First-principles data

* Ta2Si2O8(SO4) [Cc]: r²SCAN calculated Eg^dir (with SOC) 4.35 eV